{"formula": "Li₂O (dilithium oxide)", "sg": "P4₂/mnm, No. 136", "case": "hole transport", "xc": "HSE06 + SOC", "Seebeck coefficient at 600 K (doping 1e+18 per cm³) [μV/K]": 704, "Seebeck coefficient at 600 K (doping 1e+19 per cm³) [μV/K]": 506, "Seebeck coefficient at 600 K (doping 1e+20 per cm³) [μV/K]": 311, "Seebeck coefficient at 600 K (doping 1e+21 per cm³) [μV/K]": 141}